We ran r²SCAN on Pt3LaAs (space group No. 129) and found that its enthalpy of formation is -1.00 eV/atom.

We ran GGA-PBEsol on TiNbCAs (space group P4/mmm) and found that its enthalpy of formation is -0.26 eV/atom.

We ran r2SCAN+rVV10 on RbSbSe2 (space group No. 14) and found that its enthalpy of formation is -0.80 eV/atom.

We ran r²SCAN on RhGe3P3 (space group Cm) and found that its enthalpy of formation is -0.34 eV/atom.

When LaYS4 (space group Aea2) is calculated with r2SCAN+rVV10, the enthalpy of formation is -2.01 eV/atom.

When ZnMoTeO6 (space group P21212) is calculated with r2SCAN+D4, the enthalpy of formation is -1.71 eV/atom.

We ran GGA-PBE on Cs2Pt (space group Pnma) and found that its enthalpy of formation is -0.04 eV/atom.

When TaHfO4Cl (space group No. 2) (treated as non-magnetic) is calculated with r²SCAN, the enthalpy of formation is -3.15 eV/atom.

When Co2LuB2 (space group No. 139) is calculated with r²SCAN, the enthalpy of formation is -0.54 eV/atom.

We ran r2SCAN+U on KTiO2 (space group I-4) and found that its enthalpy of formation is -2.54 eV/atom.

We ran GGA-PBE on ZnIn2S4 (space group Imma) and found that its enthalpy of formation is -0.49 eV/atom.

When LaO3Cl (space group No. 54) is calculated with r2SCAN+rVV10, the enthalpy of formation is -1.95 eV/atom.

When CoSr2SbO6 (space group No. 83) is calculated with r²SCAN, the enthalpy of formation is -2.21 eV/atom.

We ran r2SCAN+rVV10 on Na3PSe3S (space group R3m) and found that its enthalpy of formation is -0.94 eV/atom.

When H3OBr (space group No. 160) is calculated with r²SCAN, the enthalpy of formation is -0.81 eV/atom.

When Au2K Laves phase (space group No. 194) is calculated with LDA, the enthalpy of formation is -0.29 eV/atom.

When B3PN2 (space group No. 44) is calculated with PET-OMAD-S (machine-learned potential), the enthalpy of formation is -0.63 eV/atom.

We ran r2SCAN+rVV10 on SnCs2I4Br2 (space group No. 139) and found that its enthalpy of formation is -1.20 eV/atom.

When CuAgCl2 (space group No. 160) is calculated with r2SCAN+rVV10, the enthalpy of formation is -0.61 eV/atom.

When ZnCo (space group No. 123) is calculated with r²SCAN, the enthalpy of formation is 0.01 eV/atom.

When Al2AgCo (space group No. 225) is calculated with GGA-PBE, the enthalpy of formation is -0.17 eV/atom.

We ran r2SCAN+rVV10 on GaNaSeS (space group No. 69) and found that its enthalpy of formation is -1.04 eV/atom.

We ran r²SCAN on MnCuTlS2 (space group No. 9) and found that its enthalpy of formation is -0.63 eV/atom.

We ran r²SCAN on InBi2NaO6 (space group No. 146) and found that its enthalpy of formation is -1.39 eV/atom.

We ran r2SCAN+rVV10 on TaFe2RbS4 (space group No. 8) and found that its enthalpy of formation is -0.91 eV/atom.

When Al2PtRh (space group No. 123) is calculated with LDA, the enthalpy of formation is -1.01 eV/atom.

We ran r²SCAN on Co3Y2Si5 (space group No. 15) and found that its enthalpy of formation is -0.71 eV/atom.

When Tl2ICl (space group No. 225) is calculated with r2SCAN+rVV10, the enthalpy of formation is -0.93 eV/atom.

When Al4Pt2Mg (space group No. 166) is calculated with r²SCAN, the enthalpy of formation is -0.84 eV/atom.

When Y3TlZn2 (space group P-3m1) is calculated with LDA, the enthalpy of formation is -0.40 eV/atom.

We ran r²SCAN on KWO3 (space group Pm-3m) and found that its enthalpy of formation is -2.33 eV/atom.

We ran r²SCAN on Zn7Ga2H2Te9 (space group Amm2) and found that its enthalpy of formation is -0.45 eV/atom.